[r2SCAN] C5 Nb1 Zr4(101) slab (space group I4/mmm), top layer Zr, then C, Zr, C, Zr, C and Zr: work function Φ = 3.40 eV